Computed values

r2SCAN predicts that BaSrAg₂In₂ (P3̄m1, no. 164) has a bulk modulus of elasticity of 30.2 GPa.